| crystal | space group | functional | result |
|---|---|---|---|
| InZnIr2Co2Zr2 | P-4m2 | r2SCAN meta-GGA | enthalpy of formation -0.51 eV atom⁻¹ |
| MnAt2O6 | P21 | r2SCAN+U | E_above_hull 31 meV atom⁻¹; crystallographic density Dx 7.21 g/cm³; formation enthalpy with spin-orbit coupling -0.736 eV atom⁻¹ |
| Sn2Ga4CoLa2 | I4/mmm | r2SCAN meta-GGA | net magnetic moment μ 0.00 μB/atom |
| Pd2La5O12 | C2/m | r2SCAN meta-GGA | lanthanum 5d occupation number per atom 1.1; lanthanum 5d band centre (filled states only, Fermi level at zero) -2.03 eV; lanthanum 4f occupation number per atom 0.2; lanthanum 4f band centre (filled states only, Fermi level at zero) -1.18 eV; palladium 4d occupation number per atom 7.8; palladium 4d band centre (filled states only, Fermi level at zero) -4.02 eV |